Hf2Si in I4/mcm; Ziman's formula (on r²SCAN's electron-phonon coupling, with PBEsol's spin-orbit correction); temperature coefficient of the phonon-limited resistivity at 300 K (r2SCAN, with any spin-orbit correction): 0.367 % per K
ZrCuSn2 in P4/nmm; Ziman's formula (on r²SCAN's electron-phonon coupling, with PBEsol's spin-orbit correction); temperature coefficient of the phonon-limited resistivity at 300 K (r2SCAN, with any spin-orbit correction): 0.351 % per K